When monoclinic silver diphosphide (AgP2) (#14) is calculated with r²SCAN, the rms displacement along one axis at 0 K (Ag) is 0.048 Å and the rms displacement along one axis at 0 K (P) is 0.049 Å. We ran r2SCAN+rVV10 on NaHfCl14 (P1) and found that its energy above hull is 88 meV/atom, its cohesive energy is 2.62 eV/atom, its density is 2.52 g/cm³ and its formation energy with spin-orbit coupling is -0.985 eV/atom. We ran r²SCAN on BaCu3In2 (Cmcm) and found that its states at the Fermi level per eV per atom of its element (Ba 5d) is 0.60, its states at the Fermi level per eV per atom of its element (Cu 3d) is 0.098, its states at the Fermi level per eV per atom of its element (In 5s) is 0.056 and its states at the Fermi level per eV per atom of its element (In 5p) is 0.60. We ran GGA-PBEsol on La2Ni3Ge (P-6m2) (+0.5% biaxial strain in the (0001) plane) and found that its lowest optical phonon at the zone centre (negative if imaginary) is 76.70 cm⁻¹. When trigonal Ag2ScInO4 (#164) is calculated with r2SCAN + spin-orbit coupling (remark: The undoped crystal's own electrons and holes change the coefficient by 10 μV/K or more up to 10¹⁸ per cm³ at 900 K, and the second set's often at heavier doping and lower temperature too. Those values hang on the gap, and on giving electrons and holes the same relaxation time. r2SCAN usually makes a gap too narrow. HSE06 gives these bands a gap of 2.16 eV), the undoped Seebeck coefficient (900 K) is -355 μV/K. When tetragonal MgCo2Al3 (#123) is calculated with r²SCAN, the width of hyperbolic range is 0.00 eV and the mean interband ε2 from 800 to 2500 nm is 27. We ran r²SCAN on Au4In3 (I4/mmm) and found that its elastic constant (C11) is 52.4 GPa, its elastic constant (C12) is 37.6 GPa, its elastic constant (C13) is 55.3 GPa, its elastic constant (C33) is 233 GPa, its elastic constant (C44) is 0.1 GPa and its elastic constant (C66) is 9.6 GPa. We ran r²SCAN on monoclinic SmTiO3Cl (#12) and found that its bulk over shear modulus is 2.33, its longitudinal sound speed is 5.47 km/s, its transverse sound speed is 2.86 km/s, its mean sound speed is 3.20 km/s, its Debye temperature is 382 K and its minimum lattice thermal conductivity is 1.0 W/(m K).